Computed values

KTlF2 in P21/m, #11 was studied in r2SCAN shifted to the HSE06 gap, where its refractive index nearly perpendicular to (100) at a wavelength of 589 nm equals 1.80, its n (λ = 589 nm, E at 6° to c) equals 1.82 and its refractive index along the b axis at 589 nm equals 1.85.
Cu2ScGaO4 in P-3m1, #164 was studied in DFT (r2SCAN), where its stiffness matrix element C11 equals 227 GPa, its stiffness matrix element C12 equals 84.8 GPa, its stiffness matrix element C13 equals 107 GPa, its stiffness matrix element C33 equals 450 GPa, its stiffness matrix element C44 equals 25.4 GPa and its stiffness matrix element C14 equals -3.4 GPa.
Ca5Zn2Bi5 in C2/m, #12 was studied in r2SCAN+rVV10, where its mean Bader effective charge QB of Ca equals 1.37 e, its mean Bader effective charge QB of Zn equals -0.18 e and its mean Bader effective charge QB of Bi equals -1.29 e.
Sr2IrGe2 in C2/m, #12 was studied in DFT (r2SCAN), where its ħω_p equals 2.77 eV, its RMS Fermi velocity equals 3.69 ×10⁵ m/s, its bulk resistivity × electron mean free path equals 26.2 ×10⁻¹⁶ Ω m², its min. plasma freq. equals 1.66 eV, its largest principal plasma frequency equals 4.13 eV and its ρλ product along the best axis equals 12.7 ×10⁻¹⁶ Ω m².
Within r2SCAN+rVV10, Ag2Te2O5 in Ima2 is found to have a mean Bader effective charge QB of Ag of 0.65 e, a mean Bader effective charge QB of Te of 2.33 e and a mean Bader effective charge QB of O of -1.19 e.
Within HSE12, MgZn4Se2Te3 in R3m, #160 (uniaxial strain ε = +2% along [1-100]) is found to have a calculated bandgap energy of 1.78 eV.
Ba2MgIr4Ge4 in Cmcm, #63 was studied in DFT (r2SCAN), where its stiffness matrix element C44 equals 35.7 GPa, its stiffness matrix element C55 equals 43.2 GPa and its stiffness matrix element C66 equals 49.0 GPa.
AlGaAs2(001) [P-4m2] [zincblende (100)] grown on CuBr(100) [F-43m], fit 2 was studied in r2SCAN+rVV10 (remark: not checked against measurements), where its Ev(film) - Ev(substrate) equals -0.73 eV and its Ec(film) - Ec(substrate) equals -0.23 eV.